Simulation summary

K₃IrO₂ (space group P4₂/mnm) was studied in r2SCAN, where its cell volume (12 atoms) equals 271.1 Å³.

Within r2SCAN, BaCu₂Se₂ (space group I4/mmm) is found to have a cell volume (10 atoms) of 214.8 Å³ and a volume per atom of 21.48 Å³.

Within PET-OMat-S (machine-learned potential), Hf2ZrNbSi4 (space group Pmm2) is found to have a cell volume (Z = 1) of 139.4 Å³ and a volume per atom of 17.43 Å³.

Within PET-OMat-S (machine-learned potential), Fe₄Ga₃ (space group I4/mmm) is found to have a cell volume (14 atoms) of 181.5 Å³.